compound  symmetry  method  lowest zone-centre optic mode frequency (negative when imaginary) [cm⁻¹]
TaVC2  P-6m2  PBEsol  143.2
Al2CGe  P63/mmc  r2SCAN  61.16